r2SCAN with HSE06 band edges run on K2Sn(NH2)6 (R-3), Al on Sn's site, in equilibrium with the phases into which the crystal would decompose finished: formation energy (EF = Eg/2) = 1.85 eV
r2SCAN+rVV10 with HSE06 band edges run on wurtzite InP, indium antisite on the phosphorus site, under the most favorable growth conditions for the defect finished: formation energy (EF = Eg/2) = 2.25 eV
r2SCAN with HSE06 band edges run on AgZnPO4 (P21/c), interstitial Ag, in the growth that favours it most finished: formation energy (EF = Eg/2) = 0.67 eV
r2SCAN with HSE06 band edges run on CdCu2S2SiTe2 (Fmm2), tellurium monovacancy, under the most favorable growth conditions for the defect (remark: further charges may be stable) finished: formation energy (EF = Eg/2) = 1.35 eV
r2SCAN+rVV10 with HSE06 band edges run on SbScTe3 (Pnma), antimony monovacancy, under the most favorable growth conditions for the defect finished: formation energy (EF = Eg/2) = 0.76 eV
r2SCAN+rVV10 with HSE06 band edges run on Nb2S9 (P-1), chlorine-on-sulfur substitution, 2i site at (0.4, 0.09, 0.21), under the growth conditions most favorable for the defect finished: formation energy (EF = Eg/2) = 0.18 eV
r2SCAN with HSE06 band edges run on BaF4Zn (Cmc21), fluorine self-interstitial, under the most favorable growth conditions for the defect finished: formation energy (EF = Eg/2) = -0.50 eV
r2SCAN+rVV10 with HSE06 band edges run on 2H-MoSe2, molybdenum monovacancy, under the most favorable growth conditions for the defect finished: formation energy (EF = Eg/2) = 3.57 eV
r2SCAN with HSE06 band edges run on CuOSbSe2Sr (P21/m), fluorine-on-oxygen substitution, under the most favorable growth conditions for the defect finished: formation energy (EF = Eg/2) = 1.17 eV
r2SCAN with HSE06 band edges run on MgN5O2P3Sr (P21/c), lithium-on-strontium substitution, under the most favorable growth conditions for the defect (remark: further charges may be stable) finished: formation energy (EF = Eg/2) = 0.76 eV
r2SCAN with HSE06 band edges run on Lu2O7Si2 (C2/m), interstitial hydrogen atom, under the most favorable growth conditions for the defect finished: formation energy (EF = Eg/2) = 1.26 eV
r2SCAN+rVV10 with HSE06 band edges run on In2SSe2 (C2/m), sulfur monovacancy, under the most favorable growth conditions for the defect (remark: further charges may be stable; The perfect crystal gains by a distortion that a defect or a carrier set off in another calculation, so it is probably unstable at 0 K, and these numbers are for the undistorted form) finished: formation energy (EF = Eg/2) = 1.03 eV
r2SCAN+rVV10 with HSE06 band edges run on alpha-MoTe2, iodine-on-tellurium substitution, under the most favorable growth conditions for the defect finished: formation energy (EF = Eg/2) = 1.54 eV
r2SCAN with HSE06 band edges run on Ag2BaO2 (I41/amd), oxygen monovacancy, chemical potentials set by the host's decomposition products finished: formation energy (EF = Eg/2) = 2.31 eV
r2SCAN+rVV10 with HSE06 band edges run on Bi2Se3 (C2/m), lead-on-bismuth substitution, 4i site at (0.23, 0, 0.7), under the growth conditions most favorable for the defect finished: formation energy (EF = Eg/2) = 1.28 eV
r2SCAN+rVV10 with HSE06 band edges run on As2La (P21/c), tellurium-on-arsenic substitution, 4e site at (0.46, 0.15, 0.67), most favorable growth conditions for the defect finished: formation energy (EF = Eg/2) = 0.80 eV
r2SCAN+rVV10 with HSE06 band edges run on AlAs8In7 (F-43m), aluminum antisite on the indium site, 4a site, fractional coordinates 0, 0, 0, growth limit where the defect forms most readily finished: formation energy (EF = Eg/2) = -0.04 eV
r2SCAN+rVV10 with HSE06 band edges run on InSiTe3 (P-31m), nitrogen-on-tellurium substitution, under the most favorable growth conditions for the defect finished: formation energy (EF = Eg/2) = 3.64 eV
r2SCAN+rVV10 with HSE06 band edges run on AsInS3 (Cmc21), indium monovacancy, under the most favorable growth conditions for the defect (remark: further charges may be stable) finished: formation energy (EF = Eg/2) = 0.04 eV
r2SCAN with HSE06 band edges run on GeO4Sr2 (Fddd), strontium self-interstitial, under the most favorable growth conditions for the defect (remark: further charges may be stable) finished: formation energy (EF = Eg/2) = 3.14 eV
r2SCAN+rVV10 with HSE06 band edges run on Al2InSb3 (Cc), antimony self-interstitial, under the most favorable growth conditions for the defect (remark: further charges may be stable) finished: formation energy (EF = Eg/2) = 3.18 eV
r2SCAN with HSE06 band edges run on RuAl2 (Fddd), B on Al's site, in the growth that favours it most finished: formation energy (EF = Eg/2) = 1.43 eV
r2SCAN with HSE06 band edges run on Ge3Na2P3 (C2/m), sodium monovacancy, 4i site at (0.17, 0, 0.36), under the growth conditions most favorable for the defect (remark: further charges may be stable) finished: formation energy (EF = Eg/2) = 0.41 eV
r2SCAN with HSE06 band edges run on monoclinic double perovskite CaMoO6Sr2, calcium antisite on the strontium site, under the most favorable growth conditions for the defect (remark: further charges may be stable) finished: formation energy (EF = Eg/2) = 0.33 eV
r2SCAN+rVV10 with HSE06 band edges run on Bi4Cu3La3 (I-43d), copper self-interstitial, under the most favorable growth conditions for the defect finished: formation energy (EF = Eg/2) = 1.39 eV
r2SCAN+rVV10 with HSE06 band edges run on orthorhombic Sb2Se3 (Pnma), Sb vacancy, site 4c at 0.03 0.25 0.17, in the growth that favours it most (remark: further charges may be stable) finished: formation energy (EF = Eg/2) = 0.40 eV
r2SCAN with HSE06 band edges run on InIrMgZr (F-43m), boron-on-indium substitution, under the most favorable growth conditions for the defect finished: formation energy (EF = Eg/2) = 2.60 eV
r2SCAN with HSE06 band edges run on distorted antiperovskite AsCa3N, europium-on-calcium substitution, Wyckoff 4c, x = 0.01, y = 0.25, z = 0.04, in the chemical potential limit that most favors the defect finished: formation energy (EF = Eg/2) = 0.14 eV
r2SCAN with HSE06 band edges run on Li3P7 (P212121), sulfur-on-phosphorus substitution, 4a site, fractional coordinates 0.03, 0.93, 0.23, growth limit where the defect forms most readily (remark: further charges may be stable) finished: formation energy (EF = Eg/2) = 2.17 eV
r2SCAN+rVV10 with HSE06 band edges run on GeTe4Y4 (C2/m), manganese-on-yttrium substitution, 4i site at (0.41, 0, 0.09), under the growth conditions most favorable for the defect finished: formation energy (EF = Eg/2) = 1.44 eV
r2SCAN+rVV10 with HSE06 band edges run on Ga4Sb3As (I-42m), Mg on Ga's site, in the growth that favours it most finished: formation energy (EF = Eg/2) = 0.50 eV
r2SCAN+rVV10 with HSE06 band edges run on Au3NbTe4 (P-43m), nitrogen-on-tellurium substitution, under the most favorable growth conditions for the defect finished: formation energy (EF = Eg/2) = 2.98 eV